{"formula": "CaNb2WSe6", "sg": "P-62m", "case": "gap: own, wavelength: 589, thickness: 500", "xc": "r2SCAN meta-GGA", "birefringence at 589 nm": 1.417}
{"formula": "Ca2P2Se6", "sg": "#14", "xc": "an independent-particle absorption spectrum (r2SCAN, shifted to HSE06's gap)", "birefringence at 589 nm": 0.094, "refractive index at 589 nm": 2.67, "calculated height of the onset of absorption above the band gap [eV]": 0.14}